DFT results

LaIr$_{2}$Al$_{3}$ in No. 63, (110)-oriented surface, 18.5 Å thick film
functional: r2SCAN
average nearest-neighbor distance ⟨d$_{NN}$⟩: 2.580 Å
slab thickness d between the centres of the outermost atoms: 18.29 Å
shortest interatomic distance d$_{min}$: 2.435 Å

K$_{2}$MnGeF$_{6}$ in No. 148, +2% (0001) biaxial strain, out-of-plane dimension fixed
functional: HSE06
average nearest-neighbor distance ⟨d$_{NN}$⟩: 2.288 Å
min. F–1NN distance: 2.144 Å
largest F–ligand distance in the first coordination shell: 2.256 Å

Sc3Ga in Pm-3m, (311) surface, 7.8 Å film
functional: r2SCAN
average nearest-neighbor distance ⟨d$_{NN}$⟩: 2.856 Å
slab thickness d between the centres of the outermost atoms: 6.590 Å
shortest interatomic distance d$_{min}$: 2.721 Å

In$_{4}$AlN$_{2}$As$_{3}$ in No. 160, fixed Ga$_{4}$AlN$_{2}$As$_{3}$ cell
functional: r2SCAN
average nearest-neighbor distance ⟨d$_{NN}$⟩: 2.221 Å
average distance from the In site to its first coordination shell: 2.289 Å